monoclinic Ni3PdCu (space group C2/m)
functional: r²SCAN
magnetisation: 0.47 T
spin polarisation at Fermi level: -69 %

tetragonal PaPuO4 (space group I41/amd)
functional: r²SCAN+U
magnetisation: 0.72 T

orthorhombic La3CuO6 (space group Cmc21)
functional: r²SCAN
magnetisation: 0.15 T

tetragonal YMnPt6 (space group P4/mmm)
functional: r²SCAN
magnetisation: 0.43 T
spin polarisation at Fermi level: 7 %

tetragonal Sc5Fe2Cu (space group I4/mcm)
functional: r²SCAN
magnetisation: 0.11 T
spin polarisation at Fermi level: 0.0 %

tetragonal Ti3Co2Pt (space group P4/mmm)
functional: r²SCAN
magnetisation: 0.39 T
spin polarisation at Fermi level: 51 %

tetragonal MnFe2Ru (space group I4/mmm)
functional: r²SCAN
magnetisation: 0.57 T
spin polarisation at Fermi level: -6 %

rhombohedral Gd2Fe17C3 (space group R-3m)
functional: r²SCAN
magnetisation: 1.17 T
spin polarisation at Fermi level: 28 %

tetragonal Na2PuF8 (space group I4/mmm)
functional: r²SCAN
magnetisation: 0.15 T

cubic manganese gallium nitride (space group Pm-3m)
functional: r²SCAN
magnetisation: 0.64 T
spin polarisation at Fermi level: -13 %

orthorhombic FrHgAmSe3 (space group Cmcm)
functional: r²SCAN+rVV10
magnetisation: 0.36 T
spin polarisation at Fermi level: 100 %

tetragonal MnNi2Ir (space group P4/mmm)
functional: r²SCAN
magnetisation: 1.13 T
spin polarisation at Fermi level: 28 %

monoclinic Rb3Ce2PaSe6 (space group C2/m)
functional: r²SCAN+rVV10
magnetisation: 0.12 T
spin polarisation at Fermi level: 97 %

tetragonal CoRh2Zn (space group P4/mmm)
functional: r²SCAN
magnetisation: 0.85 T
spin polarisation at Fermi level: -75 %

Sr2YMn2O7 (space group P21/m)
functional: r²SCAN+U
magnetisation: 0.56 T
spin polarisation at Fermi level: 100 %

monoclinic K2FeF6 (space group C2/m)
functional: r²SCAN+U
magnetisation: 0.37 T

tetragonal CrCo14Ni (space group P4/mmm)
functional: r²SCAN
magnetisation: 1.51 T
spin polarisation at Fermi level: -67 %

MgCr2V2S8 (space group Imm2)
functional: r²SCAN
magnetisation: 0.38 T

TlCuMnTe2Se (space group P21/m)
functional: r²SCAN+rVV10
magnetisation: 0.26 T
spin polarisation at Fermi level: 49 %

trigonal Ba2FeTiO6 (space group P3m1)
functional: r²SCAN+U
magnetisation: 0.059 T
spin polarisation at Fermi level: 100 %

triclinic C14H18N12NiO8 (space group P-1)
functional: r²SCAN+rVV10
magnetisation: 0.046 T

monoclinic Mn4FeC2 (space group C2)
functional: r²SCAN
magnetisation: 0.57 T
spin polarisation at Fermi level: 19 %

MgTi8O16 (space group P1)
functional: r²SCAN+U
magnetisation: 0.085 T

cubic Gd4PdCd (space group F-43m)
functional: r²SCAN
magnetisation: 0.008 T
spin polarisation at Fermi level: 3 %

tetragonal Pu3V2N6 (space group I4/mmm)
functional: r²SCAN
magnetisation: 0.51 T
spin polarisation at Fermi level: 51 %

Ti5P3 (space group P63/mcm)
functional: r²SCAN
magnetisation: 0.10 T
spin polarisation at Fermi level: 22 %

rhombohedral ThNpS2 (space group R-3m)
functional: r²SCAN
magnetisation: 0.51 T
spin polarisation at Fermi level: 7 %

CaIrF6 (space group R-3)
functional: r²SCAN
magnetisation: 0.097 T

Rb2YNpSe4 (space group P2/m)
functional: r²SCAN+rVV10
magnetisation: 0.19 T

monoclinic La6P2N (space group P21/c)
functional: r²SCAN+rVV10
magnetisation: 0.020 T
spin polarisation at Fermi level: -8 %

monoclinic RhNb5Te12 (space group C2/m)
functional: r²SCAN+rVV10
magnetisation: 0.025 T
spin polarisation at Fermi level: 8 %

monoclinic Ca2Co2P2N (space group C2/m)
functional: r²SCAN
magnetisation: 0.18 T
spin polarisation at Fermi level: -6 %